First-principles data

Crystal  Method  Result
beta-Br₃Ti  PBE  net magnetisation 0.24 μB per formula unit
double perovskite AgCs₂F₆In  PBE0  magnetic moment 0.00 μB per formula unit